Computed values

PET-OMat-S (machine-learned potential) run on MnAu₅ (space group C2/m) finished: bulk modulus = 127 GPa
DFT-r2SCAN run on TaNbW₄ (space group P-3m1) finished: bulk modulus = 274 GPa
DFT-r2SCAN run on W₂CoNiP₄ (space group P-3m1) finished: bulk modulus = 218 GPa
r2SCAN+rVV10 run on La₄B₂CI₅ (space group C2/m) finished: bulk modulus = 28 GPa
DFT-r2SCAN run on Ca₂Rh₂Ga₃ (space group C2/m) finished: bulk modulus = 79 GPa
DFT-r2SCAN run on Y₂PdPtGa₄ (space group Amm2) finished: bulk modulus = 112 GPa
DFT-r2SCAN run on Ca6RuBi2 (space group P21/c) finished: bulk modulus = 25 GPa
DFT-r2SCAN run on La₂CuGa (space group Amm2) finished: bulk modulus = 54 GPa